First-principles data

VZn3 in Pm-3m, No. 221 by r2SCAN => conventional cell volume (Z = 1) 54.00 Å³, volume per atom 13.50 Å³